First-principles data

ordered Cs0.125K0.75Na0.125Ge0.5Si0.5 in Pbca, #61 / r2SCAN / unit cell volume 2104 Å³ / number of atoms in the cell 64 / volume per atom 32.87 Å³